Simulation summary

## Cu4Au5In (P4/mmm)
r2SCAN results
absorptive part of the interband relative permittivity at 0.5 eV: 84
absorptive part of the interband relative permittivity at 0.75 eV: 48
absorptive part of the interband relative permittivity at 1 eV: 26
absorptive part of the interband relative permittivity at 1.25 eV: 12
absorptive part of the interband relative permittivity at 1.5 eV: 5.9
absorptive part of the interband relative permittivity at 2 eV: 6.6

## Hf4MgRh5 (P4/mmm)
r2SCAN results
absorptive part of the interband relative permittivity at 0.5 eV: 69
absorptive part of the interband relative permittivity at 0.75 eV: 41
absorptive part of the interband relative permittivity at 1 eV: 29
absorptive part of the interband relative permittivity at 1.25 eV: 19
absorptive part of the interband relative permittivity at 1.5 eV: 18
absorptive part of the interband relative permittivity at 2 eV: 10

## CSScZr (P-6m2)
r2SCAN results
absorptive part of the interband relative permittivity at 0.5 eV: 0.05
absorptive part of the interband relative permittivity at 0.75 eV: 0.03
absorptive part of the interband relative permittivity at 1 eV: 1.3
absorptive part of the interband relative permittivity at 1.25 eV: 6.2
absorptive part of the interband relative permittivity at 1.5 eV: 9.8
absorptive part of the interband relative permittivity at 2 eV: 9.5

## GaRh2 (Pnma)
r2SCAN results
absorptive part of the interband relative permittivity at 3 eV: 14
absorptive part of the interband relative permittivity at 5 eV: 6.4

## CaRh3SiZn (P-6m2)
r2SCAN results
absorptive part of the interband relative permittivity at 3 eV: 7.1
absorptive part of the interband relative permittivity at 5 eV: 5.6

## Ba2Ni2Rh (R-3m)
r²SCAN+rVV10 results
absorptive part of the interband relative permittivity at 3 eV: 10
absorptive part of the interband relative permittivity at 5 eV: 3.8

## rocksalt LuSe (Fm-3m)
r2SCAN results
absorptive part of the interband relative permittivity at 0.5 eV: 8.4
absorptive part of the interband relative permittivity at 0.75 eV: 4.2
absorptive part of the interband relative permittivity at 1 eV: 3.4
absorptive part of the interband relative permittivity at 1.25 eV: 2.8
absorptive part of the interband relative permittivity at 1.5 eV: 2.4
absorptive part of the interband relative permittivity at 2 eV: 2.5

## Ti2Ge (P63/mmc)
r2SCAN results
absorptive part of the interband relative permittivity at 3 eV: 14
absorptive part of the interband relative permittivity at 5 eV: 13